Simulation summary

[PBEsol] GeSi3 (I-42d): average volume per atom = 20.6 A^3/atom
[r2SCAN] hexagonal SrHgSn (P63mc, no. 186), (10-10) slab, top layer HgSn, then HgSn: workfunction = 4.64 eV